Computed values

- WBS4 (P21, monoclinic): HSE06+D3 volume of the conventional unit cell (48 atoms) 882.2 Å³
- CuC2N3 (Cmcm, orthorhombic): HSE06+D3 cell volume V (Z = 4) 347.5 Å³, volume per atom 14.48 Å³
- chalcopyrite ZnSnAs2 (I-42d, tetragonal): LAK cell volume 427.8 Å³, number of formula units Z 4
- ScGa2YN4 (Pmm2, orthorhombic): HSE06 unit cell volume (8 atoms) 109.6 Å³
- LaV2O6 (C2/m, monoclinic): vdW-DF2 unit cell volume (Z = 2) 290.8 Å³, volume per atom 16.15 Å³
- RhCo (P63/mmc, hexagonal): PET-OMat-S (machine-learned potential) unit cell volume (Z = 2) 50.95 Å³, volume per atom 12.74 Å³
- KLaV2O6 (P4/mmm): PBE conventional cell volume (Z = 1) 115.7 Å³, volume per atom 11.57 Å³
- Ti2VSn (P4/mmm, tetragonal): HSE06 unit cell volume (4 atoms) 66.90 Å³